Computed values

Br5ClCs2Ru (I4mm, tetragonal) was studied in r2SCAN + spin-orbit coupling, where its magnetic anisotropy constant equals -4.02 MJ/m³ and its magnetic anisotropy energy equals -7.3 meV per magnetic atom.

Within GGA-PBEsol, the gadolinium gallium oxide Gd3GaO6 (R3, rhombohedral) (remark: doubtful) is found to have an electron effective mass of 7.88 electron masses.

Within HSE06 + spin-orbit coupling, holes in Ba7In2Se6F8 (C2/m) is found to have a highest power factor over relaxation time (300 K) of 4.2 ×10¹⁰ W/(m K² s), a highest power factor over relaxation time (600 K) of 7.0 ×10¹⁰ W/(m K² s) and a highest power factor over relaxation time (900 K) of 10 ×10¹⁰ W/(m K² s).

the copper zinc scandium selenide CuZnScSe3 (Cm, monoclinic) was studied in DFT-LDA (remark: doubtful), where its electron effective mass equals 0.31 electron masses.

Ta2RhPd6 (C2/m) was studied in r²SCAN, where its electrons per atom (filled shells, Ta 5d) equals 3.7, its band centre from the Fermi level (filled shells, Ta 5d) equals -3.31 eV, its electrons per atom (filled shells, Rh 4d) equals 8.3, its band centre from the Fermi level (filled shells, Rh 4d) equals -2.98 eV, its electrons per atom (filled shells, Pd 4d) equals 9.2 and its band centre from the Fermi level (filled shells, Pd 4d) equals -3.34 eV.

Within r²SCAN, Al2SnO4 (Ama2) (at 300 K) is found to have a frequency below which heat is carried in 100 nm grains (50%) of 81 cm-1 and a frequency below which heat is carried in 100 nm grains (90%) of 358 cm-1.

Within r²SCAN, the strontium magnesium iridium oxide Sr3MgIrO6 (R-3c, rhombohedral) is found to have a density of 6.41 g/cm³ and a cohesive energy of 5.34 eV/atom.

the cobalt tin fluoride CoSnF4 (C2, monoclinic) was studied in r2SCAN+U, where its sizes of spin moments (with spin-orbit coupling, Co) equals 2.61 μB.

Within r²SCAN, intermetallic FeCoPt2 (P4/mmm, tetragonal) is found to have a states at the Fermi level of 0.42 per eV per atom.

A Ge-for-Sn substitution in intermetallic Cu2Sn (P4/nmm, tetragonal) (on 1 of 8 sublattice sites) was studied in HISS, where its density of states within about 0.4 eV of the Fermi level equals 0.248 states/eV per atom.

Within r²SCAN, GeO8Zr3 (I-42m, tetragonal) is found to have a mean Bader charge (Zr) of 2.71 e, a mean Bader charge (Ge) of 2.49 e and a mean Bader charge (O) of -1.33 e.

A neutral vacancy on the Cu sublattice in intermetallic AuCu4In (F-43m, cubic) (24-atom simulation cell, with respect to the elemental phases) was studied in GGA-PBEsol, where its formation energy equals 0.7 eV.

Within HSE, a vacancy of S next to a vacancy of S in 2H-MoS2 (P63/mmc) is found to have a net spin moment (charge 0) of 0 μB.

The (101) surface of Ti4Sn (Imma) was studied in r²SCAN, where its surface energy equals 1.8 J/m².

the titanium niobium oxide Ti5Nb2O14 (Cmmm, orthorhombic) was studied in HSE, where its theoretical gap of one spin equals 1.14 eV.

SiS2(010) (Ibam) covered by SrBi2Ta2O9(100) (Cmc21) was studied in r2SCAN+rVV10, where its work of separation equals 0.302 J/m², its shortest distance across equals 3.10 Å and its interface dipole equals 0.766 eV.